Computed values

compound & space group & theory & result \\
\hline
Hf2ZnN & Cmcm & r2SCAN, harmonic & S_vib(298 K, r2SCAN) 120.0 J/(mol K); r2SCAN frequency of the highest-lying Γ phonon before the LO-TO correction 562 cm⁻¹; wavenumber of the largest imaginary mode at the r²SCAN level (written as negative, 0 if absent) 0 cm⁻¹; min ω_opt(Γ) (r2SCAN, < 0 if imaginary) 80 cm⁻¹; mean vibrational frequency from the r²SCAN functional 231 cm⁻¹; zero-point vibrational energy (ZPVE) from the r2SCAN meta-GGA 43.0 meV per atom \\
YRh2GaSi & P4/nmm & r2SCAN meta-GGA & energy above hull (E_hull) 0.0 meV per atom; cohesion energy 5.56 eV/atom; total density of states (TDOS) at EF 0.58 per eV per atom; bare Sommerfeld coefficient 6.80 mJ/(mol K²); mass density 7.70 g/cm³ \\